Calculated properties

r2SCAN+rVV10 with HSE06 band edges gives the point defect N_Se in monoclinic InSe a (0/-) CTL above the VBM of 0.32 eV and a (0/-) CTL below the CBM of 1.26 eV.